Simulation summary

1. A15 Mo3Ga (Pm-3n): r²SCAN energy above hull (E_hull) 0.0 meV atom⁻¹, E_coh 5.12 eV per atom, Fermi-level density of states 0.44 per eV per atom, unrenormalized Sommerfeld coefficient γ_0 4.16 mJ/(mol K²), density ρ 9.86 g/cm3
2. orthorhombic Ni₁₂SiB₅ (Immm, no. 71): r²SCAN energy above hull (E_hull) 31 meV atom⁻¹, E_coh 5.38 eV per atom, Fermi-level density of states 0.50 per eV per atom, unrenormalized Sommerfeld coefficient γ_0 21.2 mJ/(mol K²), density ρ 8.04 g/cm3
3. monoclinic TiAg₃Br₂F₆ (C2/m, no. 12): r²SCAN energy above hull (E_hull) 13 meV atom⁻¹, E_coh 3.79 eV per atom, Fermi-level density of states 0.41 per eV per atom, unrenormalized Sommerfeld coefficient γ_0 11.6 mJ/(mol K²), density ρ 5.18 g/cm3
4. monoclinic Zn₃Yb₂Ge₃ (C2/m, no. 12): r²SCAN energy above hull (E_hull) 0.0 meV atom⁻¹, E_coh 3.05 eV per atom, Fermi-level density of states 0.55 per eV per atom, unrenormalized Sommerfeld coefficient γ_0 10.32 mJ/(mol K²), density ρ 8.23 g/cm3, E_form (SOC) -0.542 eV per atom